## intermetallic CaZn₂ (Imma)
DFT (r2SCAN) results
volume of the unit cell: 247.3 Å³
number of atoms in the cell: 12
volume per atom: 20.61 Å³

## Cu₃Be₂O₅ (copper beryllium oxide) (P4₂/mmc)
hybrid DFT (HSE06) results
volume of the unit cell: 182.2 Å³
number of atoms in the cell: 20

## Nb8Ti (I4/mmm)
PET-OMat-S (machine-learned potential) results
cell volume (Z = 2): 326.8 Å³

## Sc₄Bi₃Te (scandium bismuth telluride) (Cmmm)
DFT (LDA) results
conventional cell volume: 399.2 Å³
number of formula units Z: 2

## intermetallic AgIn (C2/m)
DFT (r2SCAN) results
cell volume (4 atoms): 83.68 Å³

## Fe₄As₄Sb₃P (Cm)
PET-OMat-S (machine-learned potential) results
unit cell volume: 403.6 Å³
number of atoms in the cell: 24

## CoGe₄ (cobalt germanide) (Ccce)
DFT (r2SCAN) results
remark: doubtful
unit cell volume: 330.2 Å³
number of atoms in the cell: 20

## BaPS₃ (P2₁/c)
DFT (PBEsol) results
cell volume V: 499.2 Å³
number of atoms in the cell: 20
volume per atom: 24.96 Å³

## TaNbN₂ (tantalum niobium nitride) (Cm)
DFT (PBEsol) results
unit cell volume: 270.2 Å³
number of atoms in the cell: 24

## CdIn₆Sb₄Se₄ (F4̄3m)
r2SCAN+rVV10 results
unit cell volume: 2012 Å³
number of atoms in the cell: 60

## MnF₄ (manganese fluoride) (I4̄2d)
r2SCAN+U results
conventional cell volume (80 atoms): 1731 Å³

## Ir2AuZn4 (Cmmm)
DFT (PBEsol) results
unit-cell volume: 211.9 Å³
number of formula units Z: 2
volume per atom: 15.14 Å³

## intermetallic FePt₂Ni (P3m1)
DFT (r2SCAN) results
cell volume V: 54.53 Å³
number of formula units Z: 1

## TaMoS (P4/nmm)
DFT (PBE) results
unit cell volume (Z = 2): 111.4 Å³

## wurtzite CdSe
DFT (PBEsol) results
unit cell volume: 113.0 Å³
number of formula units Z: 2
volume per atom: 28.24 Å³

## CaSnCdO₃ (calcium tin cadmium oxide) (P4mm)
rev-vdW-DF2 results
conventional cell volume (Z = 2): 196.1 Å³
volume per atom: 16.34 Å³